* LiRh2Si2 (P4/mbm), holes: r2SCAN + SOC (remark: The undoped crystal's own electrons and holes change the coefficient by 10 μV/K or more up to 10²¹ per cm³ at 300 K, up to 10²¹ at 600 K and up to 10²¹ at 900 K, and the second set's often at heavier doping and lower temperature too. Those values hang on the overlap, and on giving electrons and holes the same relaxation time. HSE06 gives these bands no gap) 900 K Seebeck coefficient when doped to 1e+18 carriers per cubic centimeter 6 uV/K, 900 K Seebeck coefficient when doped to 1e+19 carriers per cubic centimeter 6 uV/K, 900 K Seebeck coefficient when doped to 1e+20 carriers per cubic centimeter 6 uV/K, 900 K Seebeck coefficient when doped to 1e+21 carriers per cubic centimeter 7 uV/K